Computed values

compound	space group	system	method	remark	result
CI2Se4	Pna21	at 2 GPa	DFT-LDA	-	hole eff. mass (directional harmonic avg.) 1.684 m_0
YTeI	Pmmn, No. 59	-	r²SCAN+rVV10	doubtful	hole eff. mass (directional harmonic avg.) 0.456 m_0
Rb2GeSe2O8	R-3m, No. 166	-	revTPSS	-	hole eff. mass (directional harmonic avg.) 2.390 m_0
CdBeZn2O4	I-42m, No. 121	-	r2SCAN meta-GGA	-	hole eff. mass (directional harmonic avg.) 0.723 m_0
Rb4AuBr2Cl	P2/m, No. 10	-	optB88-vdW	doubtful	hole eff. mass (directional harmonic avg.) 2.196 m_0
Cd2Mg2SeS3	C2, No. 5	-	r2SCAN meta-GGA	-	hole eff. mass (directional harmonic avg.) 0.540 m_0
YInMn2O7	Imma, No. 74	-	r²SCAN+rVV10	-	hole eff. mass (directional harmonic avg.) 2.261 m_0; largest single-site spin moment (m_max) 2.692 Bohr magnetons
ordered WTe1.25S0.75	Cm, No. 8	-	optPBE-vdW	-	hole eff. mass (directional harmonic avg.) 1.772 m_0; mixing enthalpy with respect to P63/mmc WS2 and P63/mmc WTe2 31.59 meV atom⁻¹
KAgF2	P6_3/mmc, No. 194	-	optB88-vdW	-	hole eff. mass (directional harmonic avg.) 5.759 m_0
K2SCl6	Fm-3m, No. 225	-	HLE17	-	hole eff. mass (directional harmonic avg.) 2.906 m_0
K4OCl2	I4/mmm	-	N12	doubtful	hole eff. mass (directional harmonic avg.) 1.633 m_0
CsNaZnS2	I-4m2, No. 119	-	TPSS	-	hole eff. mass (directional harmonic avg.) 1.035 m_0
CsBe4P2As	P4/mmm, No. 123	-	LAK	-	hole eff. mass (directional harmonic avg.) 0.323 m_0
Cd2Sn3O8	C2/m, No. 12	-	r2SCAN meta-GGA	doubtful	hole eff. mass (directional harmonic avg.) 2.939 m_0
BaPbSn2O6	Amm2, No. 38	-	PBEsol+U	doubtful	hole eff. mass (directional harmonic avg.) 1.237 m_0
AlGaSSe2	P4_3, No. 78	-	r2SCAN meta-GGA	-	hole eff. mass (directional harmonic avg.) 0.512 m_0; relative energy E_rel (reference: Pmm2 ordering) 2.147 meV atom⁻¹